Calculations on electrons in Ca3TeO6 [P21/c] with r2SCAN + spin-orbit coupling yield a highest power factor normalised by the relaxation time at room temperature of 5.0 ×10¹⁰ W/(m K² s), a highest power factor normalised by the relaxation time at 600 K of 19 ×10¹⁰ W/(m K² s) and a highest power factor normalised by the relaxation time at 900 K of 32 ×10¹⁰ W/(m K² s). With r2SCAN, we obtain for AgNi2S4 [#227] an interband contribution to ε2 at 0.5 eV of 38, an interband contribution to ε2 at 0.75 eV of 28, an interband contribution to ε2 at 1 eV of 18, an interband contribution to ε2 at 1.25 eV of 20, an interband contribution to ε2 at 1.5 eV of 17 and an interband contribution to ε2 at 2 eV of 13. Calculations on CsRbCl2F2 [#107] with r2SCAN yield a formation energy relative to the convex hull of 8 meV per atom, an energy of cohesion of 2.96 eV/atom and a calculated density of 3.37 g cm⁻³. Calculations on V2O3(SeO4)2 [#15] with r2SCAN yield an elastic constant C46 of -10.6 GPa.